Simulation summary

1. CsBaP (#62): r²SCAN density 4.28 g/cm3, energy relative to competing phases -51 meV per atom, E_coh 2.93 eV atom⁻¹
2. beta-LaYbS3: r²SCAN B/G 2.26, longitudinal elastic wave velocity (vl) 4.53 km/s, transverse sound velocity 2.39 km/s, Debye-averaged speed of sound 2.67 km/s, Debye temperature (ΘD) 276 K, minimum lattice contribution to the thermal conductivity 0.62 W/(m·K)
3. Nb12IrIn3 (#47): r²SCAN cell volume per atom 18 Å3/atom
4. Li2Ti3O6 (Fddd), wavelength: 633, thickness: 10: GGA-PBEsol minimum plasma energy over polarizations 2.29 eV, second-largest principal plasma energy ħω_p as a fraction of the largest 0.97, energy width ΔE of the transparent range above the lowest plasmon resonance 0.97 eV, R at 633 nm 14 %, plasmonic FOM (−Re ε/Im ε) at 633 nm 0.00, L* value 35
5. YMgPd4In2 (R-3m): r²SCAN CIELAB lightness L* 79, colour parameter a* 0.00, colour coordinate b* 17, chroma (C*ab) 17
6. La3ZnSi3 (#44): r²SCAN density 5.48 g/cm3, energy relative to competing phases 17 meV per atom, E_coh 4.65 eV atom⁻¹, density of states at the Fermi level 0.43 per eV per atom
7. Ba2GeSi (Amm2): r²SCAN free-carrier plasma frequency 1.75 eV, root mean square (RMS) electron velocity on the Fermi surface 3.34 ×10⁵ m/s, electrical resistivity times electron MFP 57.1 ×10⁻¹⁶ Ω m², ωp,min 1.20 eV, maximum Drude plasma frequency 2.19 eV, product of resistivity and electron mean free path along the most favourable axis 36.6 ×10⁻¹⁶ Ω m²
8. AgCu2F6 (#12), diffusion of interstitial silver, path: the easiest: r2SCAN on a learned potential's paths diffusion barrier 0.18 eV
9. β-tellurium dioxide, p-type transport: r2SCAN with spin–orbit coupling max. power factor/τ (T = 300 K) 4.7 ×10¹⁰ W/(m K² s), max. power factor/τ (T = 600 K) 13 ×10¹⁰ W/(m K² s), max. power factor/τ (T = 900 K) 20 ×10¹⁰ W/(m K² s)
10. La2Ni (#12): r²SCAN B0 33 GPa
11. Sc3TiSn2N2 (#156), +1.6% biaxial strain parallel to (0001): vdW-DF-cx electronic DOS in a window of about ±0.2 eV centered on the Fermi energy 0.432 states/eV per atom
12. K3Ga2Sb2 (#71): r2SCAN+rVV10 per-atom electron population of the occupied K(3p) states 6.0, occupied K 3p band center relative to the Fermi level -15.14 eV, per-atom electron population of the occupied Ga(4s) states 1.2, occupied Ga 4s band center relative to the Fermi level -6.94 eV, per-atom electron population of the occupied Ga(4p) states 2.3, per-atom electron population of the occupied Sb(5s) states 1.6